According to r2SCAN meta-GGA, Co2Ni6Cu3 (R-3m) has a field gradient Vzz (Co) of 2.85 ×10²¹ V/m², a field gradient's asymmetry (Co) of 0.00, a quadrupole coupling size (Co) of 29.0 MHz and a highest NQR line (Co) of 6.21 MHz. According to r2SCAN meta-GGA, Cu$_3$Ag (C2/m) has a field gradient Vzz (Ag) of 0.54 ×10²¹ V/m² and a field gradient's asymmetry (Ag) of 0.71. According to r2SCAN+rVV10, C$_{20}$H$_{24}$Cl$_4$N$_2$O$_4$Pd (P-1) has a field gradient Vzz (N) of 2.57 ×10²¹ V/m², a field gradient's asymmetry (N) of 0.97, a quadrupole coupling size (N) of 1.27 MHz and a highest NQR line (N) of 1.26 MHz. At the r2SCAN meta-GGA level, Ba$_2$Pd$_3$In$_6$ (P-62m) shows a field gradient Vzz (Ba) of 0.50 ×10²¹ V/m², a field gradient's asymmetry (Ba) of 0.00, a quadrupole coupling size (Ba) of 2.83 MHz, a highest NQR line (Ba) of 1.41 MHz, a field gradient Vzz (Pd) of 6.78 ×10²¹ V/m² and a field gradient's asymmetry (Pd) of 0.01. At the r2SCAN meta-GGA level, LuIrH$_3$ (Cmcm) shows a field gradient Vzz (Lu) of 7.54 ×10²¹ V/m², a field gradient's asymmetry (Lu) of 0.62, a quadrupole coupling size (Lu) of 636 MHz and a highest NQR line (Lu) of 131 MHz. According to r2SCAN meta-GGA, PdCd (P4/mmm) has a field gradient Vzz (Pd) of 4.12 ×10²¹ V/m², a field gradient's asymmetry (Pd) of 0.00, a quadrupole coupling size (Pd) of 65.7 MHz, a highest NQR line (Pd) of 19.7 MHz, a field gradient Vzz (Cd) of -3.92 ×10²¹ V/m² and a field gradient's asymmetry (Cd) of 0.00. At the r2SCAN meta-GGA level, RbK2ScV2O8 (P-3m1) shows a field gradient Vzz (V) of -2.50 ×10²¹ V/m², a field gradient's asymmetry (V) of 0.00, a quadrupole coupling size (V) of 3.15 MHz and a highest NQR line (V) of 0.674 MHz. According to r2SCAN+rVV10, C$_4$H$_{24}$B$_2$MgN$_4$ (P2$_1$2$_1$2) has a field gradient Vzz (Mg) of -1.64 ×10²¹ V/m², a field gradient's asymmetry (Mg) of 0.63, a quadrupole coupling size (Mg) of 7.89 MHz and a highest NQR line (Mg) of 2.22 MHz. According to r2SCAN+rVV10, FrK$_3$I$_4$ (P2/c) has a field gradient Vzz (Fr) of 4.24 ×10²¹ V/m² and a field gradient's asymmetry (Fr) of 0.42. According to r2SCAN meta-GGA, La$_2$MgS$_3$ (P-3m1) has a field gradient Vzz (La) of -3.87 ×10²¹ V/m², a field gradient's asymmetry (La) of 0.00, a quadrupole coupling size (La) of 19.3 MHz, a highest NQR line (La) of 4.13 MHz, a field gradient Vzz (Mg) of 0.32 ×10²¹ V/m² and a field gradient's asymmetry (Mg) of 0.00. According to r2SCAN meta-GGA, Sc$_4$Ru$_2$RhGa (R-3m) has a field gradient Vzz (Ru) of -2.95 ×10²¹ V/m², a field gradient's asymmetry (Ru) of 0.00, a quadrupole coupling size (Ru) of 32.8 MHz, a highest NQR line (Ru) of 9.85 MHz, a field gradient Vzz (Rh) of 0.46 ×10²¹ V/m² and a field gradient's asymmetry (Rh) of 0.00. At the r2SCAN meta-GGA level, ScMgAg$_4$ (Cmmm) shows a field gradient Vzz (Sc) of -0.66 ×10²¹ V/m², a field gradient's asymmetry (Sc) of 0.74, a quadrupole coupling size (Sc) of 3.52 MHz, a highest NQR line (Sc) of 0.709 MHz, a field gradient Vzz (Mg) of 0.62 ×10²¹ V/m² and a field gradient's asymmetry (Mg) of 0.32. At the r2SCAN meta-GGA level, CaC2-type LuC$_2$ shows a field gradient Vzz (Lu) of -32.4 ×10²¹ V/m², a field gradient's asymmetry (Lu) of 0.00, a quadrupole coupling size (Lu) of 2738 MHz, a highest NQR line (Lu) of 587 MHz, a field gradient Vzz (C) of -5.69 ×10²¹ V/m² and a field gradient's asymmetry (C) of 0.00. At the r2SCAN meta-GGA level, ScMn$_4$P$_2$ (P4$_2$/mnm) shows a field gradient Vzz (Sc) of -0.62 ×10²¹ V/m², a field gradient's asymmetry (Sc) of 0.02, a quadrupole coupling size (Sc) of 3.31 MHz, a highest NQR line (Sc) of 0.709 MHz, a field gradient Vzz (Mn) of -3.67 ×10²¹ V/m² and a field gradient's asymmetry (Mn) of 0.19. According to r2SCAN meta-GGA, Y$_2$NiAlSi (Imm2) has a field gradient Vzz (Y) of 2.08 ×10²¹ V/m², a field gradient's asymmetry (Y) of 0.63, a field gradient Vzz (Ni) of 2.37 ×10²¹ V/m², a field gradient's asymmetry (Ni) of 0.43, a quadrupole coupling size (Ni) of 9.26 MHz and a highest NQR line (Ni) of 4.78 MHz. At the r2SCAN meta-GGA level, CaMg$_3$In$_2$ (C2/m) shows a field gradient Vzz (Ca) of 0.62 ×10²¹ V/m², a field gradient's asymmetry (Ca) of 0.21, a quadrupole coupling size (Ca) of 0.608 MHz and a highest NQR line (Ca) of 0.130 MHz. According to r2SCAN+rVV10, Y$_3$AuS (Pnma) has a field gradient Vzz (S) of 0.72 ×10²¹ V/m², a field gradient's asymmetry (S) of 0.91, a quadrupole coupling size (S) of 1.22 MHz and a highest NQR line (S) of 0.686 MHz. At the r2SCAN+rVV10 level, LuSeBr (Pmmn) shows a field gradient Vzz (Lu) of 3.39 ×10²¹ V/m², a field gradient's asymmetry (Lu) of 0.76, a quadrupole coupling size (Lu) of 286 MHz, a highest NQR line (Lu) of 57.6 MHz, a field gradient Vzz (Se) of 2.85 ×10²¹ V/m² and a field gradient's asymmetry (Se) of 0.16. At the r2SCAN+U+rVV10 level, CsTi2Cl7 (P21/m) shows a field gradient Vzz (Cs) of -1.19 ×10²¹ V/m², a field gradient's asymmetry (Cs) of 0.70, a quadrupole coupling size (Cs) of 0.099 MHz, a highest NQR line (Cs) of 0.020 MHz, a field gradient Vzz (Ti) of 6.07 ×10²¹ V/m² and a field gradient's asymmetry (Ti) of 0.05. According to r2SCAN meta-GGA, Sr2PdIn3 (Cm) has a field gradient Vzz (Pd) of 6.69 ×10²¹ V/m², a field gradient's asymmetry (Pd) of 0.44, a quadrupole coupling size (Pd) of 107 MHz and a highest NQR line (Pd) of 30.9 MHz. At the r2SCAN meta-GGA level, Hf$_2$ZrCu$_9$ (R-3m) shows a field gradient Vzz (Hf) of -1.80 ×10²¹ V/m², a field gradient's asymmetry (Hf) of 0.00, a quadrupole coupling size (Hf) of 146 MHz, a highest NQR line (Hf) of 31.4 MHz, a field gradient Vzz (Zr) of 1.72 ×10²¹ V/m² and a field gradient's asymmetry (Zr) of 0.00. According to r2SCAN meta-GGA, Ni$_5$GaSe$_8$ (F-43m) has a field gradient Vzz (Ga) of 0.00 ×10²¹ V/m². According to r2SCAN+rVV10, Tl$_3$MnAl$_2$Te$_6$ (C2/m) has a field gradient Vzz (Mn) of 0.11 ×10²¹ V/m², a field gradient's asymmetry (Mn) of 0.01, a quadrupole coupling size (Mn) of 0.864 MHz, a highest NQR line (Mn) of 0.259 MHz, a field gradient Vzz (Al) of 0.23 ×10²¹ V/m² and a field gradient's asymmetry (Al) of 0.34. At the r2SCAN meta-GGA level, Pb$_2$Sb$_2$O$_7$ (Fd-3m) shows a field gradient Vzz (Pb) of -54.3 ×10²¹ V/m², a field gradient's asymmetry (Pb) of 0.00, a field gradient Vzz (Sb) of -3.89 ×10²¹ V/m², a field gradient's asymmetry (Sb) of 0.00, a quadrupole coupling size (Sb) of 51.0 MHz and a highest NQR line (Sb) of 15.3 MHz.